First-principles data

Q: What does PBEsol+D3(BJ) give for Bi2 Sb2 Se1 Te5 [P1]?
A: The unit-cell volume is 309.5 Å³, the number of atoms in the cell is 10 and the volume per atom is 30.95 Å³.